compound & symmetry & theory & result \\
\hline
In$_{2}$Mn$_{3}$Sb$_{3}$O$_{14}$ & C2/m, #12 & r²SCAN+U & B/G ratio 2.03; longitudinal speed of sound 6.80 km s⁻¹; transverse wave speed c$_{T}$ 3.71 km s⁻¹; Debye velocity 4.13 km s⁻¹; Debye temperature θ$_{D}$ 541 K; amorphous limit of the lattice thermal conductivity 1.5 W m-1 K-1 \\
TlSc$_{3}$C & Pm$\bar{3}$m, #221 & PET-OMAD-S (machine-learned potential) & G$_{H}$ 81.30 GPa; VRH Young's modulus 191.5 GPa; c$_{11}$ 212.8 GPa; c$_{12}$ 42.18 GPa; c$_{44}$ 78.75 GPa; polycrystalline Poisson's ratio ν (Hill average) 0.178 \\